crystal & space group & case & functional & remark & result \\
\hline
alpha-GeTe & R3m & temperature: 300, bands: hse06, carriers: holes, doping: 19 & strained cells' stresses (r2SCAN+rVV10) & - & longitudinal elastic constant c_l (input to AMSET) 75 GPa \\
ZnIn5 & Cmmm & - & PBEsol & - & enthalpy of formation 0.1 eV per atom \\
La2Rh3 & Cmce & - & r2SCAN & - & ε′(633 nm) 3.1; imaginary dielectric function ε_2(633 nm) 26 \\
Zn2PBr & I-42d & - & r2SCAN & - & modulus of rigidity (Hill average) 19.24 GPa; polycrystalline Young's modulus (Hill) 50.91 GPa; elastic modulus C11 60.94 GPa; elastic modulus C12 39.35 GPa; elastic modulus C13 39.30 GPa; elastic modulus C33 76.06 GPa \\
BaAg2InSe4 & I-42m & - & HSE06 & doubtful: it includes the strain energy of another functional's geometry & enthalpy of formation -0.9 eV per atom \\
BAsO3 & P21/c & at 300 kelvin & r2SCAN+rVV10 & - & κ_L,a 1.7 W m-1 K-1; LTC along the b-axis 1.9 W m-1 K-1; phonon thermal conductivity parallel to c 2.3 W m-1 K-1 \\
Ba2CaPbSe4 & P2/m & - & r2SCAN+rVV10 & doubtful & m_e* 0.45 mₑ \\
ordered K1.5Na0.5F3 & C2/c & - & HSE06 & - & maximum magnitude of the atomic-sphere moment μ(F) 0.49 μ_B \\
La2Ni3Ge & P-6m2 & - & MACE-MPA-0 (machine-learned potential) & - & bulk elastic modulus 81 GPa \\
Ta3WMo8 & Immm & (001) facet, 9.5-Å-thick slab & BLYP & - & electron work function 3.3 eV \\
In2GeSe & I-42d & antisite germanium on the indium sublattice, under the most favorable growth conditions for the defect & r2SCAN+rVV10 with HSE06 band edges & - & defect formation energy ΔH_D,q (q = +1, E_F = E_V) 0.39 eV; defect formation energy ΔH_D,q (q = 0, E_F = E_V) 0.87 eV \\
MgNi4Si6 & I-42m & - & r2SCAN & - & volume per atom 14 Å³/atom \\